Formula, Space group, System, Functional, Result
chalcopyrite InAlAs2, I-42d, at 300 K, r2SCAN+rVV10, frequency at 50% cumulative lattice thermal conductivity 38 cm^-1; frequency at 90% cumulative lattice thermal conductivity 95 cm^-1
RbMo(SO4)2, P-3, at 300 K, r2SCAN+U, frequency at 50% cumulative lattice thermal conductivity 47 cm^-1; frequency at 90% cumulative lattice thermal conductivity 272 cm^-1
Ba5(BO3)3F, Pnma, at 300 K, r2SCAN, frequency at 50% cumulative lattice thermal conductivity 35 cm^-1; frequency at 90% cumulative lattice thermal conductivity 119 cm^-1
pyrite-type CdSe₂, #205, 300 K, r2SCAN+rVV10, frequency at 50% cumulative lattice thermal conductivity 30 cm^-1; frequency at 90% cumulative lattice thermal conductivity 90 cm^-1
FeAsTe, P21/c, at 300 K, r2SCAN, frequency at 50% cumulative lattice thermal conductivity 73 cm^-1; frequency at 90% cumulative lattice thermal conductivity 135 cm^-1
Bi₂GdO₄Br, #123, 300 K, r2SCAN, frequency at 50% cumulative lattice thermal conductivity 55 cm^-1; frequency at 90% cumulative lattice thermal conductivity 278 cm^-1
Cs₂Ge₂S₅, #15, 300 K, r2SCAN+rVV10, frequency at 50% cumulative lattice thermal conductivity 19 cm^-1; frequency at 90% cumulative lattice thermal conductivity 53 cm^-1
CoKO₂, #129, 600 K, r2SCAN+U, frequency at 50% cumulative lattice thermal conductivity 74 cm^-1; frequency at 90% cumulative lattice thermal conductivity 371 cm^-1
Sr4FeNbO8, Cmmm, at 300 K, r2SCAN+U, frequency at 50% cumulative lattice thermal conductivity 137 cm^-1; frequency at 90% cumulative lattice thermal conductivity 371 cm^-1
Ba2HOBr, P3m1, at 600 K, r2SCAN+rVV10, frequency at 50% cumulative lattice thermal conductivity 51 cm^-1; frequency at 90% cumulative lattice thermal conductivity 91 cm^-1
Pd₂V, #71, 300 K, r2SCAN, frequency at 50% cumulative lattice thermal conductivity 96 cm^-1; frequency at 90% cumulative lattice thermal conductivity 174 cm^-1
Na₂BO₃H, #62, 300 K, r2SCAN, frequency at 50% cumulative lattice thermal conductivity 93 cm^-1
ErSeO₃Cl, #62, 300 K, r2SCAN, frequency at 50% cumulative lattice thermal conductivity 45 cm^-1; frequency at 90% cumulative lattice thermal conductivity 144 cm^-1
K₆Si₂O₇, #14, 300 K, r2SCAN, frequency at 50% cumulative lattice thermal conductivity 49 cm^-1
Ba₄OI₆, #186, 300 K, r2SCAN+rVV10, frequency at 50% cumulative lattice thermal conductivity 20 cm^-1; frequency at 90% cumulative lattice thermal conductivity 79 cm^-1
Ba3AlSb3, Cmce, at 600 K, r2SCAN+rVV10, frequency at 50% cumulative lattice thermal conductivity 27 cm^-1; frequency at 90% cumulative lattice thermal conductivity 69 cm^-1
Rh₂CaB₂, #70, 600 K, r2SCAN, frequency at 50% cumulative lattice thermal conductivity 79 cm^-1; frequency at 90% cumulative lattice thermal conductivity 188 cm^-1
hexagonal NbB₂, -, 300 K, r2SCAN, frequency at 50% cumulative lattice thermal conductivity 150 cm^-1; frequency at 90% cumulative lattice thermal conductivity 206 cm^-1
CuNd₃SiS₇, #173, 600 K, r2SCAN, frequency at 50% cumulative lattice thermal conductivity 41 cm^-1; frequency at 90% cumulative lattice thermal conductivity 103 cm^-1
AlGaSb₂, #122, 600 K, r2SCAN+rVV10, frequency at 50% cumulative lattice thermal conductivity 33 cm^-1; frequency at 90% cumulative lattice thermal conductivity 75 cm^-1
Ti2Pt2AlSb, I-42d, at 300 K, r2SCAN, frequency at 50% cumulative lattice thermal conductivity 51 cm^-1; frequency at 90% cumulative lattice thermal conductivity 103 cm^-1
MgCu₂SiTe₃S, #8, 300 K, r2SCAN+rVV10, frequency at 50% cumulative lattice thermal conductivity 30 cm^-1; frequency at 90% cumulative lattice thermal conductivity 68 cm^-1
VB₂O₄, #15, 600 K, r2SCAN+U, frequency at 50% cumulative lattice thermal conductivity 147 cm^-1; frequency at 90% cumulative lattice thermal conductivity 438 cm^-1
P2Se, P21/m, at 300 K, r2SCAN+rVV10, frequency at 50% cumulative lattice thermal conductivity 63 cm^-1; frequency at 90% cumulative lattice thermal conductivity 195 cm^-1